Calculations on beryllium telluride in P-3m1 with r2SCAN+D3(BJ) yield a unit-cell volume of 93.75 Å³, a number of atoms in the cell of 4 and a volume per atom of 23.44 Å³.
Calculations on yttrium orthoaluminate in I4/mcm with MACE-MPA-0 (machine-learned potential) yield a unit-cell volume of 206.5 Å³, a number of atoms in the cell of 20 and a volume per atom of 10.33 Å³.
With HSE12, we obtain for TaZrSi in I4/mmm a unit-cell volume of 216.2 Å³, a number of atoms in the cell of 12 and a volume per atom of 18.02 Å³.
Calculations on Al4GaFe7 in Cm with r2SCAN yield a unit-cell volume of 303.8 Å³ and a number of formula units Z of 2.
With r2SCAN, we obtain for Cu2CdGeTe3Se in Cm a unit-cell volume of 434.6 Å³ and a number of atoms in the cell of 16.
With r2SCAN+rVV10, we obtain for Cu4Mg4LiGe4 in P-42m a unit-cell volume (13 atoms) of 204.1 Å³ and a volume per atom of 15.70 Å³.
Calculations on Hf8Ti24CuC20S16 in R3m with r2SCAN yield a unit-cell volume (hexagonal axes, Z = 3) of 2759 Å³.
Calculations on NbVO4 in P-4m2 with SevenNet-l3i5 (machine-learned potential) yield a unit-cell volume (6 atoms) of 62.24 Å³.
Calculations on Fe2Ni7 in P-62m with r2SCAN yield a unit-cell volume of 97.80 Å³ and a number of atoms in the cell of 9.
Calculations on Eu2Cs5F13 in C2/m with r2SCAN yield a unit-cell volume of 916.4 Å³ and a number of atoms in the cell of 40.
Calculations on Y2Ca4Se7 in P-1 with r2SCAN yield a unit-cell volume of 357.0 Å³ and a number of atoms in the cell of 13.
With PBEsol, we obtain for Mg2CdHg2Te5 in C2221 a unit-cell volume (40 atoms) of 1358 Å³.
Calculations on hcp magnesium with revTPSS yield a unit-cell volume of 45.22 Å³, a number of atoms in the cell of 2 and a volume per atom of 22.61 Å³.
Calculations on PbSiAs2 in R3m with LDA yield a unit-cell volume (hexagonal axes) of 336.4 Å³, a number of formula units Z of 3 and a volume per atom of 28.04 Å³.
Calculations on D-type erbium(III) sulfide with vdW-DF2 yield a unit-cell volume of 744.3 Å³ and a number of atoms in the cell of 30.
With r2SCAN, we obtain for Pt14NiTa in P4/mmm a unit-cell volume (Z = 1) of 242.4 Å³.
Calculations on AgKSb2S4 in C2 with PBEsol yield a unit-cell volume of 415.4 Å³ and a number of formula units Z of 2.
Calculations on AlInNi2La2 in Cm with r2SCAN yield a unit-cell volume of 262.4 Å³, a number of formula units Z of 2 and a volume per atom of 21.87 Å³.
Calculations on CrNaSiO4 in Imma with r2SCAN+U yield a unit-cell volume of 271.6 Å³, a number of atoms in the cell of 28 and a volume per atom of 9.700 Å³.
Calculations on GaCrS3 in Cmc2_1 with r2SCAN+rVV10 yield a unit-cell volume of 386.0 Å³, a number of formula units Z of 4 and a volume per atom of 19.30 Å³.
With PBEsol, we obtain for Pt3NiAl4 in R3 a unit-cell volume (hexagonal axes) of 335.0 Å³ and a number of formula units Z of 3.
Calculations on Zn16AuGe8Si8As31 in P1 with r2SCANh yield a unit-cell volume of 1404 Å³ and a number of atoms in the cell of 64.
Calculations on C9H15ClN2O3 in P21 with r2SCAN+rVV10 yield a unit-cell volume (60 atoms) of 558.0 Å³.
With PBEsol, we obtain for B2 AlIr in Pm-3m a unit-cell volume (Z = 1) of 26.83 Å³.
Calculations on Ti8Rb3O8N4 in R32 with r2SCAN yield a unit-cell volume (hexagonal axes) of 855.6 Å³ and a number of atoms in the cell of 69.
Calculations on Cr2Pd4AgAu in I4/mmm with r2SCAN yield a unit-cell volume of 246.7 Å³ and a number of formula units Z of 2.
With r2SCAN, we obtain for Ir3Pt in Cmmm a unit-cell volume of 115.7 Å³ and a number of formula units Z of 2.
Calculations on chalcopyrite silver gallium telluride with r2SCAN yield a unit-cell volume of 491.2 Å³, a number of atoms in the cell of 16 and a volume per atom of 30.70 Å³.
Calculations on TiTaCN in P4/mmm with PET-MAD-S 1.6 (machine-learned potential) yield a unit-cell volume of 41.55 Å³, a number of formula units Z of 1 and a volume per atom of 10.39 Å³.
Calculations on BaY2Be2As4 in R-3m with r2SCAN+rVV10 yield a unit-cell volume (hexagonal axes) of 614.2 Å³ and a number of formula units Z of 3.
Calculations on MoRu4Al3 in P4/mmm with r2SCAN yield a unit-cell volume of 109.1 Å³ and a number of atoms in the cell of 8.
Calculations on AlAg6F12 in R-3 with r2SCAN yield a unit-cell volume (hexagonal axes, 57 atoms) of 790.0 Å³.